Simulation summary

When PbAl2HfO6 in Imm2, no. 44 is calculated with MACE-MPA-0+D3(BJ) (machine-learned potential), the cell volume is 214.7 Å³ and the number of atoms in the cell is 20. We ran DFT (PBE) on MnFeB2 in Pmc21 and found that its cell volume V (Z = 2) is 65.28 Å³. When orthorhombic LaInO3 in Pnma is calculated with vdW-DF3-opt2, the cell volume V is 282.9 Å³ and the number of atoms in the cell is 20. We ran hybrid DFT (HSE06) on CuCd2GaTe4 in I-4, no. 82 and found that its unit-cell volume is 500.0 Å³ and its number of formula units Z is 2. We ran PET-OMAD-S (machine-learned potential) on MgCd4SSe4 in Imm2 and found that its unit cell volume is 539.4 Å³ and its number of formula units Z is 2. When SrIn2P2 in R-3m, no. 166 is calculated with DFT (r2SCAN), the cell volume (hexagonal axes) is 396.8 Å³, the number of atoms in the cell is 15 and the volume per atom is 26.45 Å³. When Ba3BiGaO3 in P6_3/m, no. 176 is calculated with DFT (r2SCAN), the volume of the conventional unit cell (16 atoms) is 401.4 Å³. We ran DFT (PBEsol) on SrLaO4 in Cm, no. 8 and found that its unit cell volume (Z = 2) is 189.0 Å³.